Task: estimate the DFT-r2SCAN result for the (001) surface of Ni13OsZn6Ga4 (P1) (remark: on the Ni3OsZnGa3 side of (001), C next to Os, H to Ni and Os).
Answer: r2SCAN energy of CH<sub>4</sub> fragments coadsorbed on neighboring sites 0.01 eV

Q: What does DFT-r2SCAN give for a (010)-oriented perovskite YTiO<sub>3</sub> surface (remark: on (010), C next to Ti and Y, H to O)?
A: The r2SCAN energy of CH<sub>4</sub> fragments coadsorbed on neighboring sites is 0.26 eV.